Calculated properties

1. BaSbO₂Cl (space group #63), Fe substituting for Sb: DD-RSH-CAM (0/+1) level relative to the valence band maximum 0.71 eV, (0/+1) level's depth below the conduction band minimum 4.37 eV, (-1/0) level relative to the valence band maximum 1.38 eV, (-1/0) level's depth below the conduction band minimum 3.70 eV